When triclinic RbH₃P₂O₆ [P1̄, no. 2] is calculated with a learned potential, harmonic, on a structure that the potential relaxed and DFT didn't, the upper-to-lower edge frequency ratio of the lowest phonon band gap (machine-learning potential, 1 if no gap) is 1.06, the MLIP zero-point energy E_ZPE is 137.8 meV/atom and the MLIP vibrational entropy S_vib at 298 K is 206 J/(mol K).
We ran r²SCAN+rVV10 on monoclinic rhodium titanium telluride (RhTiTe₄) [C2/m, no. 12] and found that its formation energy relative to the convex hull is 76 meV/atom, its cohesion energy is 4.04 eV/atom, its electronic density of states at the Fermi level N(E_F) is 0.38 per eV per atom, its unrenormalized Sommerfeld coefficient γ_0 is 5.40 mJ/(mol K²), its density is 6.87 g/cc and its E_form (SOC) is -0.576 eV/atom.